Simulation summary

r2SCAN+D4 run on (SeCl3)(SeO3Cl) (P3) finished: unit cell volume (9 atoms) = 239.3 Å³
r²SCAN run on I19IrNa2O14Y14 (P-1, No. 2) finished: unit cell volume (Z = 1) = 1332 Å³
GGA-PBEsol run on CeFe2Al3 (P6/mmm) (remark: not the ground state) finished: unit cell volume = 95.47 Å³, number of formula units Z = 1
r²SCAN run on HfNb3Rh12 (Im-3m) finished: volume of the conventional unit cell (Z = 2) = 467.1 Å³